Mg-In-Ga compound Mg$_{2}$InGa$_{4}$ (space group P1, No. 1); DFT-r2SCAN; plasma frequency 4.51 eV; rms Fermi velocity 7.41 ×10⁵ m/s; resistivity times mean free path 19.0 ×10⁻¹⁶ Ω m²; lowest plasma frequency 3.72 eV; highest plasma frequency 4.89 eV; resistivity times mean free path along best axis 16.4 ×10⁻¹⁶ Ω m²
LaScCu2Ga2 (space group P-3m1); DFT-r2SCAN; plasma frequency 3.65 eV; rms Fermi velocity 4.72 ×10⁵ m/s; resistivity times mean free path 18.5 ×10⁻¹⁶ Ω m²; lowest plasma frequency 3.28 eV; highest plasma frequency 3.82 eV; resistivity times mean free path along best axis 17.9 ×10⁻¹⁶ Ω m²